Q: What does r2SCAN meta-GGA give for V2RuGe [Ama2]?
A: The 3d-projected local density of states at the Fermi level per eV per vanadium atom is 0.76, the 4d-projected local density of states at the Fermi level per eV per ruthenium atom is 0.47, the 4s-projected local density of states at the Fermi level per eV per germanium atom is 0.010 and the 4p-projected local density of states at the Fermi level per eV per germanium atom is 0.10.

Q: What does HSE06 hybrid DFT give for tetragonal CaMgAsH [P4/nmm]?
A: The volume is 18.4 Å3/atom.

Task: estimate the r2SCAN+rVV10 result for orthorhombic Ba2NiRhBi4 [Amm2].
Answer: volume 29.0 Å3/atom

Task: estimate the r2SCAN meta-GGA result for orthorhombic ThGe2 [Cmcm].
Answer: occupation n_6d per Th atom 2.8, thorium 6d band centre (filled states only, Fermi level at zero) -2.66 eV, occupation n_5f per Th atom 0.5, thorium 5f band centre (filled states only, Fermi level at zero) -1.71 eV, occupation n_4s per Ge atom 1.4 and germanium 4s band centre (filled states only, Fermi level at zero) -8.21 eV

Q: What does r2SCAN meta-GGA give for orthorhombic Cs2Li4BiSb [Pmm2]?
A: The volume is 32.9 Å3/atom.

Task: estimate the r2SCAN meta-GGA result for hexagonal La10Ge3Sb3 [P-62m].
Answer: DOS at E_F 0.71 per eV per atom

Q: What does r2SCAN with HSE06 band edges give for a C-on-Al antisite defect (C_{Al}) in hexagonal Al3BC3 [P63cm] (site 4b at 1/3 2/3 0.03, in the growth that favours it most)?
A: The formation energy for E_F in the middle of the band gap is 4.63 eV.

Q: What does r2SCAN meta-GGA give for orthorhombic Ag3In3Ga8 [Immm]?
A: The imaginary part of the dielectric constant due to interband transitions at 0.5 eV is 172, the imaginary part of the dielectric constant due to interband transitions at 0.75 eV is 122, the imaginary part of the dielectric constant due to interband transitions at 1 eV is 81, the imaginary part of the dielectric constant due to interband transitions at 1.25 eV is 62, the imaginary part of the dielectric constant due to interband transitions at 1.5 eV is 51 and the imaginary part of the dielectric constant due to interband transitions at 2 eV is 28.